Within r2SCAN+rVV10, Co2Cu2Ni (C2/m) is found to have a unit-cell volume (10 atoms) of 108.9 Å³. Within DFT-PBEsol, Ru2NiSn (P4/mmm, No. 123) is found to have a volume of the conventional unit cell of 56.50 Å³ and a number of formula units Z of 1. La4Sn3Ge (Cm) was studied in SevenNet-l3i5 (machine-learned potential), where its unit cell volume (16 atoms) equals 497.8 Å³ and its volume per atom equals 31.12 Å³. delafossite AgInO2 was studied in PET-OMAD-S (machine-learned potential), where its volume of the unit cell (hexagonal axes, 12 atoms) equals 176.1 Å³.